Simulation summary

skutterudite rhodium triantimonide | r²SCAN with spin–orbit coupling (remark: The undoped crystal's own electrons and holes change the coefficient by 10 μV/K or more up to 10¹⁸ per cm³ at 300 K, up to 10¹⁹ at 600 K and up to 10¹⁹ at 900 K, and the second set's often at heavier doping and lower temperature too. Those values hang on the gap, and on giving electrons and holes the same relaxation time. HSE06 gives these bands a gap of 0.09 eV) | 300 K conductivity-to-relaxation-time ratio (undoped): 0.45 ×10¹⁸ per Ω m s | 600 K conductivity-to-relaxation-time ratio (undoped): 1.7 ×10¹⁸ per Ω m s | 900 K conductivity-to-relaxation-time ratio (undoped): 3.4 ×10¹⁸ per Ω m s
CuAuSe4 (space group P21/m) | HSE06 with spin–orbit coupling | electrical conductivity per relaxation time σ/τ of the undoped material in its most conductive direction at 600 K: 0.049 ×10¹⁸ per Ω m s | electrical conductivity per relaxation time σ/τ of the undoped material in its most conductive direction at 900 K: 0.47 ×10¹⁸ per Ω m s | intrinsic conductivity per relaxation time σ/τ at 300 K along the second most conductive axis: 6.1e-05 ×10¹⁸ per Ω m s | intrinsic conductivity per relaxation time σ/τ at 600 K along the second most conductive axis: 0.023 ×10¹⁸ per Ω m s | intrinsic conductivity per relaxation time σ/τ at 900 K along the second most conductive axis: 0.21 ×10¹⁸ per Ω m s
LuIrSi (lutetium iridium silicide) (space group Pnma) | r²SCAN with spin–orbit coupling (remark: The undoped crystal's own electrons and holes change the coefficient by 10 μV/K or more up to 10²¹ per cm³ at 300 K, up to 10²¹ at 600 K and up to 10²¹ at 900 K, and the second set's often at heavier doping and lower temperature too. Those values, of which some even have their sign reversed, hang on the overlap, and on giving electrons and holes the same relaxation time. HSE06 gives these bands no gap) | undoped conductivity σ along lattice vector a divided by scattering time τ at 300 K: 65 ×10¹⁸ per Ω m s | undoped conductivity σ along lattice vector a divided by scattering time τ at 600 K: 66 ×10¹⁸ per Ω m s | undoped conductivity σ along lattice vector a divided by scattering time τ at 900 K: 67 ×10¹⁸ per Ω m s | intrinsic b-axis conductivity per unit relaxation time (σb/τ) at T = 300 K: 140 ×10¹⁸ per Ω m s | intrinsic b-axis conductivity per unit relaxation time (σb/τ) at T = 600 K: 140 ×10¹⁸ per Ω m s | intrinsic b-axis conductivity per unit relaxation time (σb/τ) at T = 900 K: 140 ×10¹⁸ per Ω m s
K2PdP2 (potassium palladium phosphide) (space group Cmcm) | HSE06 with spin–orbit coupling | 900 K conductivity-to-relaxation-time ratio (undoped): 0.00050 ×10¹⁸ per Ω m s
monoclinic nickel diphosphide (space group C2/c) | r²SCAN with spin–orbit coupling (remark: The undoped crystal's own electrons and holes change the coefficient by 10 μV/K or more up to 10¹⁹ per cm³ at 600 K and up to 10²⁰ at 900 K, and the second set's often at heavier doping and lower temperature too. Those values, of which some even have their sign reversed, hang on the gap, and on giving electrons and holes the same relaxation time. r2SCAN usually makes a gap too narrow) | electrical conductivity per relaxation time σ/τ of the undoped material in its most conductive direction at 300 K: 0.0017 ×10¹⁸ per Ω m s | electrical conductivity per relaxation time σ/τ of the undoped material in its most conductive direction at 600 K: 0.49 ×10¹⁸ per Ω m s | electrical conductivity per relaxation time σ/τ of the undoped material in its most conductive direction at 900 K: 3.8 ×10¹⁸ per Ω m s | intrinsic conductivity per relaxation time σ/τ at 300 K along the second most conductive axis: 0.00029 ×10¹⁸ per Ω m s | intrinsic conductivity per relaxation time σ/τ at 600 K along the second most conductive axis: 0.092 ×10¹⁸ per Ω m s | intrinsic conductivity per relaxation time σ/τ at 900 K along the second most conductive axis: 0.86 ×10¹⁸ per Ω m s
Hf2S6Te (space group C2/m) | HSE06 with spin–orbit coupling | electrical conductivity per relaxation time σ/τ of the undoped material in its most conductive direction at 900 K: 0.00044 ×10¹⁸ per Ω m s | intrinsic conductivity per relaxation time σ/τ at 900 K along the second most conductive axis: 0.00023 ×10¹⁸ per Ω m s | intrinsic conductivity per relaxation time σ/τ at 900 K along the least conductive axis: 4.9e-05 ×10¹⁸ per Ω m s
Ag2CdS2Se2Si (space group Fmm2) | r²SCAN with spin–orbit coupling (remark: The undoped crystal's own electrons and holes change the coefficient by 10 μV/K or more up to 10¹⁸ per cm³ at 900 K, and the second set's often at heavier doping and lower temperature too. Those values hang on the gap, and on giving electrons and holes the same relaxation time. r2SCAN usually makes a gap too narrow. HSE06 gives these bands a gap of 1.54 eV) | 600 K conductivity-to-relaxation-time ratio (undoped): 0.00053 ×10¹⁸ per Ω m s | 900 K conductivity-to-relaxation-time ratio (undoped): 0.021 ×10¹⁸ per Ω m s
In2MoO6 (space group P42/mnm) | r²SCAN with spin–orbit coupling (remark: The undoped crystal's own electrons and holes change the coefficient by 10 μV/K or more up to 10¹⁸ per cm³ at 900 K, and the second set's often at heavier doping and lower temperature too. Those values hang on the gap, and on giving electrons and holes the same relaxation time. r2SCAN usually makes a gap too narrow. HSE06 gives these bands a gap of 2.32 eV) | undoped conductivity σ along lattice vector a divided by scattering time τ at 900 K: 0.0012 ×10¹⁸ per Ω m s | intrinsic σ/τ along c at 900 K: 0.0027 ×10¹⁸ per Ω m s
Ba3Cu2K2S10Sb2 (space group C2/m) | r²SCAN with spin–orbit coupling (remark: The undoped crystal's own electrons and holes change the coefficient by 10 μV/K or more up to 10¹⁸ per cm³ at 900 K, and the second set's often at heavier doping and lower temperature too. Those values hang on the gap, and on giving electrons and holes the same relaxation time. r2SCAN usually makes a gap too narrow) | 900 K conductivity-to-relaxation-time ratio (undoped): 0.0013 ×10¹⁸ per Ω m s
tetragonal molybdenum disilicide | HSE06 with spin–orbit coupling | 300 K conductivity-to-relaxation-time ratio (undoped): 93 ×10¹⁸ per Ω m s | 600 K conductivity-to-relaxation-time ratio (undoped): 94 ×10¹⁸ per Ω m s | 900 K conductivity-to-relaxation-time ratio (undoped): 94 ×10¹⁸ per Ω m s
InGa3N4 (space group P-43m) | r²SCAN with spin–orbit coupling | 900 K conductivity-to-relaxation-time ratio (undoped): 0.0024 ×10¹⁸ per Ω m s
orthorhombic palladium disulfide (space group Pbca) | r²SCAN with spin–orbit coupling (remark: The undoped crystal's own electrons and holes change the coefficient by 10 μV/K or more up to 10¹⁹ per cm³ at 300 K, up to 10²⁰ at 600 K and up to 10²⁰ at 900 K, and the second set's often at heavier doping and lower temperature too. Those values, of which some even have their sign reversed, hang on the gap, and on giving electrons and holes the same relaxation time. r2SCAN usually makes a gap too narrow. HSE06 gives these bands a gap of 0.86 eV) | 300 K conductivity-to-relaxation-time ratio (undoped): 0.70 ×10¹⁸ per Ω m s | 600 K conductivity-to-relaxation-time ratio (undoped): 3.6 ×10¹⁸ per Ω m s | 900 K conductivity-to-relaxation-time ratio (undoped): 8.0 ×10¹⁸ per Ω m s
Ir2ZnB2 (space group I4/mmm) | r²SCAN with spin–orbit coupling (remark: The undoped crystal's own electrons and holes change the coefficient by 10 μV/K or more up to 10²¹ per cm³ at 300 K, up to 10²¹ at 600 K and up to 10²¹ at 900 K, and the second set's often at heavier doping and lower temperature too. Those values hang on the overlap, and on giving electrons and holes the same relaxation time. r2SCAN can close a real gap. HSE06 gives these bands no gap) | 300 K conductivity-to-relaxation-time ratio (undoped): 120 ×10¹⁸ per Ω m s | 600 K conductivity-to-relaxation-time ratio (undoped): 130 ×10¹⁸ per Ω m s | 900 K conductivity-to-relaxation-time ratio (undoped): 150 ×10¹⁸ per Ω m s
magnesium scandium selenide spinel | HSE06 with spin–orbit coupling | 900 K conductivity-to-relaxation-time ratio (undoped): 3.9e-05 ×10¹⁸ per Ω m s
β-molybdenum digermanide | r²SCAN with spin–orbit coupling (remark: The undoped crystal's own electrons and holes change the coefficient by 10 μV/K or more up to 10²⁰ per cm³ at 300 K, up to 10²¹ at 600 K and up to 10²¹ at 900 K, and the second set's often at heavier doping and lower temperature too. Those values, of which some even have their sign reversed, hang on the overlap, and on giving electrons and holes the same relaxation time. HSE06 gives these bands no gap) | 300 K conductivity-to-relaxation-time ratio (undoped): 96 ×10¹⁸ per Ω m s | 600 K conductivity-to-relaxation-time ratio (undoped): 100 ×10¹⁸ per Ω m s | 900 K conductivity-to-relaxation-time ratio (undoped): 120 ×10¹⁸ per Ω m s
K2Ni3S4 (potassium nickel sulfide) (space group Fddd) | r²SCAN with spin–orbit coupling (remark: The undoped crystal's own electrons and holes change the coefficient by 10 μV/K or more up to 10¹⁸ per cm³ at 600 K and up to 10¹⁹ at 900 K, and the second set's often at heavier doping and lower temperature too. Those values, of which some even have their sign reversed, hang on the gap, and on giving electrons and holes the same relaxation time. r2SCAN usually makes a gap too narrow. HSE06 gives these bands a gap of 2.20 eV) | 600 K conductivity-to-relaxation-time ratio (undoped): 0.0016 ×10¹⁸ per Ω m s | 900 K conductivity-to-relaxation-time ratio (undoped): 0.054 ×10¹⁸ per Ω m s